Experimentally, MoO2 (P21/c) has a cohesive energy of 6 eV per atom (heat of atomization of crystalline solid) and a density of 6.47 g/cm³ (distorted rutile).
Task: estimate the r²SCAN result for monoclinic MoO2 (P21/c).
Answer: energy above the convex hull 0.0 meV atom⁻¹, cohesive energy (E_coh) 5.88 eV/atom, DOS(EF) 0.16 per eV per atom, unenhanced Sommerfeld coefficient γ 1.14 mJ/(mol K²) and crystallographic density Dx 6.47 g/cm³

Q: What does r²SCAN give for TaRhCu (Imm2)?
A: The energy above the convex hull is 21 meV atom⁻¹, the cohesive energy (E_coh) is 6.10 eV/atom, the DOS(EF) is 0.58 per eV per atom, the unenhanced Sommerfeld coefficient γ is 4.08 mJ/(mol K²), the crystallographic density Dx is 13.41 g/cm³ and the ΔHf (incl. SOC) is -0.340 eV/atom.

Q: What does r²SCAN give for La2CoNiSn4 (Amm2)?
A: The energy above the convex hull is 14 meV atom⁻¹, the cohesive energy (E_coh) is 4.40 eV/atom, the DOS(EF) is 0.32 per eV per atom, the unenhanced Sommerfeld coefficient γ is 6.00 mJ/(mol K²), the crystallographic density Dx is 7.61 g/cm³ and the ΔHf (incl. SOC) is -0.614 eV/atom.

Q: What does r²SCAN give for monoclinic Li2Tl2IrO6 (No. 12)?
A: The energy above the convex hull is 66 meV atom⁻¹, the cohesive energy (E_coh) is 4.02 eV/atom, the DOS(EF) is 0.24 per eV per atom, the unenhanced Sommerfeld coefficient γ is 6.3 mJ/(mol K²), the crystallographic density Dx is 8.26 g/cm³ and the ΔHf (incl. SOC) is -1.149 eV/atom.

Q: What does r²SCAN+rVV10 give for monoclinic ordered In0.5Al0.5Se (No. 12)?
A: The energy above the convex hull is 82 meV atom⁻¹, the cohesive energy (E_coh) is 3.70 eV/atom, the DOS(EF) is 0.06 per eV per atom, the unenhanced Sommerfeld coefficient γ is 0.28 mJ/(mol K²) and the crystallographic density Dx is 4.38 g/cm³.

Task: estimate the r²SCAN result for cubic Rh6In2C (No. 225).
Answer: energy above the convex hull 0.0 meV atom⁻¹, cohesive energy (E_coh) 5.27 eV/atom, DOS(EF) 0.71 per eV per atom, unenhanced Sommerfeld coefficient γ 15.12 mJ/(mol K²) and crystallographic density Dx 11.2 g/cm³

Task: estimate the r²SCAN result for W2Ga5 (P4/mbm).
Answer: energy above the convex hull 125 meV atom⁻¹, cohesive energy (E_coh) 4.26 eV/atom, DOS(EF) 0.40 per eV per atom, unenhanced Sommerfeld coefficient γ 6.65 mJ/(mol K²), crystallographic density Dx 10.68 g/cm³ and ΔHf (incl. SOC) 0.055 eV/atom

Q: What does r²SCAN give for monoclinic Nb2V4Mo3 (No. 12)?
A: The energy above the convex hull is 64 meV atom⁻¹, the cohesive energy (E_coh) is 5.43 eV/atom, the DOS(EF) is 1.00 per eV per atom, the unenhanced Sommerfeld coefficient γ is 21.15 mJ/(mol K²) and the crystallographic density Dx is 8.27 g/cm³.

Task: estimate the r²SCAN result for Sr2PdGe3 (Fmmm).
Answer: energy above the convex hull 0.0 meV atom⁻¹, cohesive energy (E_coh) 3.97 eV/atom, DOS(EF) 0.36 per eV per atom, unenhanced Sommerfeld coefficient γ 5.10 mJ/(mol K²) and crystallographic density Dx 5.64 g/cm³

Task: estimate the r²SCAN result for orthorhombic Ba2AgZn2Al (No. 72).
Answer: energy above the convex hull 58 meV atom⁻¹, cohesive energy (E_coh) 2.46 eV/atom, DOS(EF) 0.59 per eV per atom, unenhanced Sommerfeld coefficient γ 8.34 mJ/(mol K²) and crystallographic density Dx 5.19 g/cm³

Task: estimate the r²SCAN result for orthorhombic La3Ir2Si2 (No. 63).
Answer: energy above the convex hull 26 meV atom⁻¹, cohesive energy (E_coh) 6.01 eV/atom, DOS(EF) 0.61 per eV per atom, unenhanced Sommerfeld coefficient γ 10.08 mJ/(mol K²), crystallographic density Dx 9.09 g/cm³ and ΔHf (incl. SOC) -0.952 eV/atom

Task: estimate the r²SCAN result for tetragonal Sc2MgTi (No. 123).
Answer: energy above the convex hull 15 meV atom⁻¹, cohesive energy (E_coh) 3.62 eV/atom, DOS(EF) 0.33 per eV per atom, unenhanced Sommerfeld coefficient γ 3.08 mJ/(mol K²) and crystallographic density Dx 3.00 g/cm³

Q: What does r²SCAN give for tetragonal Y2Cu4P5 (No. 139)?
A: The energy above the convex hull is 42 meV atom⁻¹, the cohesive energy (E_coh) is 4.44 eV/atom, the DOS(EF) is 0.25 per eV per atom, the unenhanced Sommerfeld coefficient γ is 6.5 mJ/(mol K²) and the crystallographic density Dx is 5.54 g/cm³.

Task: estimate the r²SCAN+rVV10 result for orthorhombic Ca4GaN (No. 63).
Answer: energy above the convex hull 31 meV atom⁻¹, cohesive energy (E_coh) 3.42 eV/atom, DOS(EF) 0.40 per eV per atom, unenhanced Sommerfeld coefficient γ 5.70 mJ/(mol K²) and crystallographic density Dx 2.65 g/cm³

Task: estimate the r²SCAN result for tetragonal Ti2MnCoRh2Ga2 (No. 115).
Answer: energy above the convex hull 18 meV atom⁻¹, cohesive energy (E_coh) 4.90 eV/atom, DOS(EF) 0.35 per eV per atom, unenhanced Sommerfeld coefficient γ 6.64 mJ/(mol K²) and crystallographic density Dx 8.35 g/cm³

Q: What does r²SCAN give for monoclinic Eu2V2O7 (No. 12)?
A: The energy above the convex hull is 35 meV atom⁻¹, the cohesive energy (E_coh) is 6.08 eV/atom, the DOS(EF) is 0.32 per eV per atom, the unenhanced Sommerfeld coefficient γ is 8.2 mJ/(mol K²) and the crystallographic density Dx is 5.00 g/cm³.